triclinic Sb₁₁S₁₈ (space group P1, no. 1) / r2SCAN+rVV10 / E above hull 84 meV/atom / E_coh 3.19 eV/atom / electronic density of states at the Fermi level N(E_F) 0.20 per eV per atom / bare linear specific-heat coefficient γ_b 13.3 mJ/(mol K²) / crystallographic density D_x 4.32 g/cc / formation energy with SOC -0.209 eV/atom
Y3CuAl3 (space group C2/m) / r2SCAN / E above hull 30 meV/atom / E_coh 4.31 eV/atom / electronic density of states at the Fermi level N(E_F) 0.63 per eV per atom / bare linear specific-heat coefficient γ_b 10.43 mJ/(mol K²) / crystallographic density D_x 4.28 g/cc
orthorhombic VCuSi (space group Pnma, no. 62) / r2SCAN / E above hull 59 meV/atom / E_coh 4.73 eV/atom / electronic density of states at the Fermi level N(E_F) 0.29 per eV per atom / bare linear specific-heat coefficient γ_b 2.01 mJ/(mol K²) / crystallographic density D_x 6.23 g/cc
orthorhombic ZrMn₂GeC (space group Cmcm, no. 63) / r2SCAN / E above hull 132 meV/atom / E_coh 5.11 eV/atom / electronic density of states at the Fermi level N(E_F) 0.41 per eV per atom / bare linear specific-heat coefficient γ_b 4.90 mJ/(mol K²) / crystallographic density D_x 6.87 g/cc
Mg2NiPd (space group P4/mmm) / r2SCAN / E above hull 52 meV/atom / E_coh 3.43 eV/atom / electronic density of states at the Fermi level N(E_F) 0.29 per eV per atom / bare linear specific-heat coefficient γ_b 2.72 mJ/(mol K²) / crystallographic density D_x 6.02 g/cc
tetragonal Co₂AgZn₉ (space group P4/mmm, no. 123) / r2SCAN / E above hull 51 meV/atom / E_coh 2.14 eV/atom / electronic density of states at the Fermi level N(E_F) 0.27 per eV per atom / bare linear specific-heat coefficient γ_b 7.6 mJ/(mol K²) / crystallographic density D_x 8.43 g/cc
orthorhombic La₃GaTe₂ (space group Fddd, no. 70) / r2SCAN+rVV10 / E above hull 33 meV/atom / E_coh 4.91 eV/atom / electronic density of states at the Fermi level N(E_F) 0.35 per eV per atom / bare linear specific-heat coefficient γ_b 4.92 mJ/(mol K²) / crystallographic density D_x 6.19 g/cc / formation energy with SOC -1.449 eV/atom
tetragonal LaGa₂Ge₂ (space group I4/mmm, no. 139) / r2SCAN / E above hull 92 meV/atom / E_coh 3.91 eV/atom / electronic density of states at the Fermi level N(E_F) 0.38 per eV per atom / bare linear specific-heat coefficient γ_b 4.40 mJ/(mol K²) / crystallographic density D_x 6.63 g/cc
monoclinic Ba₄Ir₂Ga₃ (space group C2/m, no. 12) / r2SCAN / E above hull 55 meV/atom / E_coh 3.88 eV/atom / electronic density of states at the Fermi level N(E_F) 0.52 per eV per atom / bare linear specific-heat coefficient γ_b 11.07 mJ/(mol K²) / crystallographic density D_x 7.17 g/cc / formation energy with SOC -0.438 eV/atom
rhombohedral LaMgAg₂Au₄ (space group R3̄m, no. 166) / r2SCAN / E above hull 86 meV/atom / E_coh 3.60 eV/atom / electronic density of states at the Fermi level N(E_F) 0.40 per eV per atom / bare linear specific-heat coefficient γ_b 7.52 mJ/(mol K²) / crystallographic density D_x 11.89 g/cc / formation energy with SOC -0.460 eV/atom
Sc3Zr (space group P-6m2) / r2SCAN / E above hull 11 meV/atom / E_coh 4.44 eV/atom / electronic density of states at the Fermi level N(E_F) 0.90 per eV per atom / bare linear specific-heat coefficient γ_b 8.52 mJ/(mol K²) / crystallographic density D_x 3.82 g/cc
orthorhombic Ag₆Zn₅Al (space group Cmmm, no. 65) / r2SCAN / E above hull 20 meV/atom / E_coh 2.38 eV/atom / electronic density of states at the Fermi level N(E_F) 0.23 per eV per atom / bare linear specific-heat coefficient γ_b 6.5 mJ/(mol K²) / crystallographic density D_x 8.90 g/cc